Simulation summary

Pb3SnSe4 (C2/m) by r2SCAN meta-GGA → lowest optical phonon frequency at Γ (imaginary shown as negative) -27.22 cm^-1
SiGe7 (P-4m2) by GFN1-xTB (tight binding) → lowest optical phonon frequency at Γ (imaginary shown as negative) 56.38 cm^-1
rock-salt TiC (Fm-3m), +1.5% uniaxial strain along [001] by HSE06 hybrid DFT → lowest optical phonon frequency at Γ (imaginary shown as negative) 489.7 cm^-1
TaNbCu3Al3 (P4mm) by r2SCAN meta-GGA → lowest optical phonon frequency at Γ (imaginary shown as negative) 113.4 cm^-1
open-framework Si (Si24), -1.6% uniaxial deformation along [010] by spline MEAM (force field) → lowest optical phonon frequency at Γ (imaginary shown as negative) 66.99 cm^-1
KGaSe2 (I4/mcm), keeping the KGaPo2 lattice by HSE06 hybrid DFT → lowest optical phonon frequency at Γ (imaginary shown as negative) -50.01 cm^-1
TiTaZnC (R3m) by PET-MAD-S 1.6 (machine-learned potential) → lowest optical phonon frequency at Γ (imaginary shown as negative) 108.9 cm^-1
SrPt2B2N (I4/mmm), under an applied pressure of 5 GPa by DFT (PBEsol) → lowest optical phonon frequency at Γ (imaginary shown as negative) 97.74 cm^-1
GeO2 (I4_1/amd) by DFT (PBEsol) → lowest optical phonon frequency at Γ (imaginary shown as negative) 192.7 cm^-1
chalcopyrite-type ZnGeP2, biaxially strained by +1% in the (110) plane, cell otherwise fixed by HSE06 hybrid DFT → lowest optical phonon frequency at Γ (imaginary shown as negative) 101.2 cm^-1
HfZrCSe (P6_3mc) by DFT (PBEsol) → lowest optical phonon frequency at Γ (imaginary shown as negative) 82.24 cm^-1
InAl5 (Pmmm), keeping the AgAl5 lattice by PET-OMat-S (machine-learned potential) → lowest optical phonon frequency at Γ (imaginary shown as negative) 64.51 cm^-1
SiBr2Cl (C2/m), under an applied pressure of 1.5 GPa by MACE-MPA-0+D3(BJ) (machine-learned potential) → lowest optical phonon frequency at Γ (imaginary shown as negative) 28.91 cm^-1
AlGa3N2P2 (P3m1) by HSE06 hybrid DFT (remark: doubtful: differences from other cells or methods may come from unequal k-meshes, smearings or other settings) → lowest optical phonon frequency at Γ (imaginary shown as negative) 77.10 cm^-1
GdC2 (C2/m) by r2SCAN meta-GGA → lowest optical phonon frequency at Γ (imaginary shown as negative) 104.8 cm^-1
bridgmanite (MgSiO3) (Pnma) by HSE06 hybrid DFT → lowest optical phonon frequency at Γ (imaginary shown as negative) 179.2 cm^-1
Sr3AlIn2 (P4/mmm) by DFT (PBEsol) → lowest optical phonon frequency at Γ (imaginary shown as negative) 62.08 cm^-1
Cd7S5Se2 (R3m) by PET-OMAD-S (machine-learned potential) → lowest optical phonon frequency at Γ (imaginary shown as negative) 20.15 cm^-1, average lattice thermal conductivity at 300 K 6.871 W/m-K, basal-plane (⊥ c) lattice thermal conductivity at T = 300 K 7.015 W/m-K, κL along the c axis at 300 K 6.584 W/m-K, κl,avg (300 K, no isotope scattering) 7.098 W/m-K
Au3In (Pm-3m) by DFT (PBEsol) → lowest optical phonon frequency at Γ (imaginary shown as negative) 54.64 cm^-1
Ga4AlP2As3 (R3m), biaxially strained by -1.5% in the (0001) plane by SevenNet-l3i5 (machine-learned potential) → lowest optical phonon frequency at Γ (imaginary shown as negative) 42.62 cm^-1
Zn5STe4 (Imm2) by Stillinger-Weber (force field) → lowest optical phonon frequency at Γ (imaginary shown as negative) 53.16 cm^-1
Zn2Cd4SeTe5 (P3m1), biaxially strained by -1.5% in the (0001) plane by HSE06 hybrid DFT → lowest optical phonon frequency at Γ (imaginary shown as negative) 21.09 cm^-1
BeCdGe2As4 (I-42m) by DFT (PBEsol) → lowest optical phonon frequency at Γ (imaginary shown as negative) 60.51 cm^-1
Ga3Al3P2Sb4 (P3m1), +1.5% uniaxial strain along [11-20], other dimensions held by PET-OMat-S (machine-learned potential) → lowest optical phonon frequency at Γ (imaginary shown as negative) 30.16 cm^-1
Cd2Zn4S3Te3 (P3m1) by PET-OMAD-S (machine-learned potential) → lowest optical phonon frequency at Γ (imaginary shown as negative) 20.73 cm^-1, average lattice thermal conductivity at 300 K 2.901 W/m-K, basal-plane (⊥ c) lattice thermal conductivity at T = 300 K 3.400 W/m-K, κL along the c axis at 300 K 1.904 W/m-K, κl,avg (300 K, no isotope scattering) 2.956 W/m-K
Pd2Au3In8 (Cmmm) by DFT-LDA → lowest optical phonon frequency at Γ (imaginary shown as negative) 24.65 cm^-1
Cu2ZnGeTe3S (Cm), under uniaxial strain of +3.6% in the [010] direction, other dimensions fixed by PET-OMAD-S (machine-learned potential) → lowest optical phonon frequency at Γ (imaginary shown as negative) 56.95 cm^-1
HfZrS3Se (Pm), +2% uniaxial deformation along [001] by PET-OMat-S+D3(BJ) (machine-learned potential) → lowest optical phonon frequency at Γ (imaginary shown as negative) 63.17 cm^-1
ZnMg3S3Se (R3m), keeping the CdMg3S3Se lattice by DFT (PBEsol) → lowest optical phonon frequency at Γ (imaginary shown as negative) 44.33 cm^-1, one-third of the trace of the high-frequency dielectric tensor 4.797, static refractive index n(0) averaged over directions 2.190, optical anisotropy Δn (ne − no) -0.040
Sn2Bi2Te5 (Cm) by r2SCAN meta-GGA → lowest optical phonon frequency at Γ (imaginary shown as negative) 18.75 cm^-1
Nb3Mo3NiAl (Pmm2) by DFT (PBEsol) → lowest optical phonon frequency at Γ (imaginary shown as negative) 79.28 cm^-1
Zr2Sn (I4/mcm) by DFT (PBEsol) → lowest optical phonon frequency at Γ (imaginary shown as negative) 72.59 cm^-1, ab-plane electron-phonon resistivity at 300 K 37.25 μΩ cm, phonon-limited resistivity along the c axis at 300 K 17.97 μΩ cm, electron-phonon mass enhancement parameter λ 0.226, mean free path of electrons at 300 K 8.335 nm